Simulation summary

R-3 MgTiO3(10-14) on I-42d CuBSe2(110) / r2SCAN+rVV10 with HSE06 band edges / valence offset (film less substrate): -3.36 eV / conduction offset (film less substrate): -0.440 eV
scheelite-type ZrGeO₄(001)/half-Heusler YPtSb(100) / r2SCAN+rVV10 with HSE06 band edges / valence offset (film less substrate): -4.57 eV / conduction offset (film less substrate): 0.611 eV